[r2SCAN] triclinic NbBi3O8 [P-1]: total magnetic moment = 0.00 μB/formula unit
[r²SCAN+U] FeSc3O6 [Pna21]: magnetic moment = 0.00 μB per formula unit